DFT results

crystal; symmetry; theory; average electron effective mass [m0]
K2PuNb3O12; #166; r2SCAN meta-GGA; 1.40